Lu₂CI₂ in #164 by DD-r²SCANH with spin-orbit coupling => calculated electronic band gap 1.00 eV